{"compound": "melilite-type Er2Be2GeO7", "method": "DFT-r2SCAN", "static dielectric constant κ": 12.5}
{"compound": "Y2Pt3Pd3", "space_group": "Pmmm", "method": "DFT-r2SCAN", "length of lattice vector a [Å]": 4.058, "unit-cell parameter b [Å]": 4.091, "cell parameter along the c axis [Å]": 8.279}
{"compound": "K3Ho(PO4)2", "space_group": "P21/m", "system": "at 600 K", "method": "DFT-r2SCAN", "κph [W/(m K)]": 0.92, "phonon thermal conductivity of the isotopically pure crystal [W/(m K)]": 0.92, "lattice contribution to the thermal conductivity with 100 nm grains [W/(m K)]": 0.88, "thermal diffusivity due to phonons [mm²/s]": 0.34, "constant-volume heat capacity [MJ/(m³ K)]": 2.69}
{"compound": "KPtS2O9", "space_group": "P-1, triclinic", "method": "DFT-r2SCAN", "ρ × λ (worst axis) [×10⁻¹⁶ Ω m²]": 531, "transport spin polarisation [%]": -99}
{"compound": "MoNi2Pt6", "space_group": "C2/m, monoclinic", "method": "DFT-r2SCAN", "imaginary part of the interband dielectric function at 0.5 eV": 164, "imaginary part of the interband dielectric function at 0.75 eV": 123, "imaginary part of the interband dielectric function at 1 eV": 89, "imaginary part of the interband dielectric function at 1.25 eV": 65, "imaginary part of the interband dielectric function at 1.5 eV": 55, "imaginary part of the interband dielectric function at 2 eV": 34}
{"compound": "(10-1) Ca2ScTaO6 surface", "space_group": "P2_1/m, monoclinic", "system": "CaO2-terminated, with Ca beneath, from the bulk band edges", "method": "DFT-r2SCAN", "surface IP [eV]": 5.33}
{"compound": "Ni3RuAl4", "space_group": "P4/mmm, tetragonal", "method": "DFT-r2SCAN", "EFG Vzz (Ru) [×10²¹ V/m²]": 5.76, "ruthenium electric field gradient (EFG) asymmetry parameter": 0.00, "magnitude of CQ(Ru) [MHz]": 64.1, "highest pure quadrupole resonance frequency of ruthenium [MHz]": 19.2}
{"compound": "CaCO3", "space_group": "P-1", "system": "(11-1) surface", "method": "DFT-r2SCAN", "surface energy γ [J m-2]": 0.53, "measured": "CaCO3 (R-3c): surface energy = 0.23 J/m² (single crystal, 298 K)"}
{"compound": "Ba2CaMg9", "space_group": "R-3m, rhombohedral", "method": "DFT-r2SCAN", "magnitude of CQ(Ca) [MHz]": 0.691, "highest pure quadrupole resonance frequency of calcium [MHz]": 0.148}
{"compound": "P4_2/n Ag4SiO4(101) with a P6/mmm NdGa2(0001) overlayer", "method": "r2SCAN+rVV10", "shortest interatomic distance across the interface [Å]": 2.31, "interface dipole potential step ΔV [eV]": -1.06}
{"compound": "Mg3WO5", "space_group": "P-1", "system": "no spin", "method": "r2SCAN+U", "calculated density [g cm⁻³]": 5.86}
{"compound": "SbN2F5", "space_group": "Immm, orthorhombic", "method": "r2SCAN + SOC", "spin splitting ΔEVB [meV]": 0.00, "spin-splitting parameter α of the valence band [eV Å]": 0.00, "energy separation of the spin-split conduction bands [meV]": 0.00, "CB spin-splitting coefficient α [eV Å]": 0.00}
{"compound": "B1 strontia", "method": "DFT-HSE06", "length of lattice vector a [Å]": 5.155, "measured": "a = 5.15 Å (rock salt)"}
{"compound": "Ba4IrSe", "space_group": "C2/m, monoclinic", "method": "r2SCAN+rVV10", "ΔHf [eV/atom]": -0.84}
{"compound": "Cs6Cr2O7", "space_group": "P21/c", "method": "r2SCAN+U", "Cs 5p electron count per atom (filled states)": 5.9, "occupied Cs 5p band center relative to the valence band maximum [eV]": -9.37, "Cr 3d electron count per atom (filled states)": 4.0, "occupied Cr 3d band center relative to the valence band maximum [eV]": -3.51, "O 2p electron count per atom (filled states)": 5.1, "occupied O 2p band center relative to the valence band maximum [eV]": -3.30}
{"compound": "BaAu4In2", "space_group": "I4/mcm, tetragonal", "method": "DFT-r2SCAN", "In 5p electron count per atom (filled states)": 2.5, "centroid of the occupied In 5p PDOS (EF = 0) [eV]": -3.22}
{"compound": "CdC4N2H4Cl2", "space_group": "C2/m, monoclinic", "system": "electrons", "method": "r2SCAN + SOC", "S at carrier concentration 1e+18 cm⁻³ and T = 600 K [μV/K]": -666, "S at carrier concentration 1e+19 cm⁻³ and T = 600 K [μV/K]": -468, "S at carrier concentration 1e+20 cm⁻³ and T = 600 K [μV/K]": -273, "S at carrier concentration 1e+21 cm⁻³ and T = 600 K [μV/K]": -99}
{"compound": "CeAuGe", "space_group": "P6_3/mmc, hexagonal", "method": "DFT-r2SCAN", "intraband plasma frequency [eV]": 1.29, "rms band velocity at the Fermi level [×10⁵ m/s]": 2.59, "electrical resistivity times electron MFP [×10⁻¹⁶ Ω m²]": 104, "lowest Drude plasma frequency [eV]": 0.84, "largest intraband plasma frequency [eV]": 1.46, "ρλ along the most favorable axis [×10⁻¹⁶ Ω m²]": 91.1}
{"compound": "Hf4CuInC2", "space_group": "P-6m2, hexagonal", "method": "DFT-r2SCAN", "wavelength of the dip in R(λ) [nm]": 540, "reflectance at the dip [%]": 37}
{"compound": "Tl3Ce2BiS6", "space_group": "C2/m, monoclinic", "method": "r2SCAN+rVV10", "shortest Bi–S distance [Å]": 2.84, "shortest Ce–S distance [Å]": 2.86, "shortest Tl–S distance [Å]": 3.22}
{"compound": "Y2AgAl8", "space_group": "P4/mmm, tetragonal", "method": "DFT-r2SCAN", "ρ × λ (worst axis) [×10⁻¹⁶ Ω m²]": 30.1}
{"compound": "YInSe3", "space_group": "R3m, rhombohedral", "method": "r2SCAN+rVV10", "static dielectric constant κ": 12.2}
{"compound": "HfZrAg2", "system": "(110) film, ca. 7 Å thick, outermost zirconium exchanged for lutetium", "method": "mBEEF", "theoretical band gap [eV]": 0.00}
{"compound": "Nb5W2", "space_group": "I4/mmm", "method": "DFT-r2SCAN", "modulus of rigidity (G) [GPa]": 49.9, "E-modulus [GPa]": 138, "transverse contraction ratio": 0.39, "calculated density [g cm⁻³]": 11.4, "bulk modulus [GPa]": 207, "universal anisotropy index A^U": 0.81}
{"compound": "LuAg2", "space_group": "P6/mmm, hexagonal", "system": "in the LuIn2 lattice", "method": "DFT (LDA)", "theoretical band gap [eV]": 0.00}
{"compound": "Fe2CoGe", "space_group": "P4/mmm, tetragonal", "method": "DFT-r2SCAN", "ΔHf [eV/atom]": -0.05}
{"compound": "YIn2GaS6", "space_group": "C2/c, monoclinic", "method": "r2SCAN+rVV10", "modulus of rigidity (G) [GPa]": 17.4, "E-modulus [GPa]": 45.5, "transverse contraction ratio": 0.31, "calculated density [g cm⁻³]": 3.96, "bulk modulus [GPa]": 40.0, "universal anisotropy index A^U": 0.42}
{"compound": "Ti5Si3 on Ga2AsSb(001)", "method": "DFT-r2SCAN", "γ_int [J m-2]": 0.48}
{"compound": "La12Ni6O25", "space_group": "C222, orthorhombic", "method": "r2SCAN+U", "second-order elastic constant C44 [GPa]": 77.2, "second-order elastic constant C55 [GPa]": 100, "second-order elastic constant C66 [GPa]": 77.3}
{"compound": "Sr4Pd3Bi8", "space_group": "P-4m2, tetragonal", "method": "r2SCAN+rVV10", "DOS at EF with SOC [per eV per atom]": 0.57}
{"compound": "Fm-3m Pb(111)/P-3m1 CaZn2P2(0001)", "method": "r2SCAN+rVV10 with HSE06 band edges", "remark": "this method failed a lab check: a barrier's change between two metals on one substrate", "n-type SBH [eV]": 0.717, "p-type SBH [eV]": 0.779}
{"compound": "Li2TlBiO4", "space_group": "I-42m, tetragonal", "method": "DFT-r2SCAN", "wavenumber of the lowest-lying optical phonon at the Brillouin zone centre (negative if imaginary) [cm^-1]": 97.02, "average high-frequency dielectric constant": 6.335, "n∞ (orientational average)": 2.517, "Δn (ne − no)": -0.234}